| formula | symmetry | system | method | remark | Seebeck coefficient α for a doping density of 1e+18/cm³ at room temperature [μV K⁻¹] | Seebeck coefficient α for a doping density of 1e+19/cm³ at room temperature [μV K⁻¹] | Seebeck coefficient α for a doping density of 1e+20/cm³ at room temperature [μV K⁻¹] | Seebeck coefficient α for a doping density of 1e+21/cm³ at room temperature [μV K⁻¹] |
|---|---|---|---|---|---|---|---|---|
| CdPbOCl₂ | #14 | hole carriers | r2SCAN + SOC | - | 646 | 448 | 254 | 88 |
| WMo2Se2S4 | P3m1 | holes | r2SCAN + SOC | The undoped crystal's own electrons and holes change the coefficient by 10 μV/K or more up to 10¹⁹ per cm³ at 900 K, and the second set's often at heavier doping and lower temperature too. Those values hang on the gap, and on giving electrons and holes the same relaxation time. r2SCAN usually makes a gap too narrow. HSE06 gives these bands a gap of 1.08 eV | 520 | 325 | 146 | 47 |